First-principles data

Calculations on HfTa₂W₄ (space group #1) with DFT (r2SCAN) yield an average volume per atom of 18 Å³ per atom.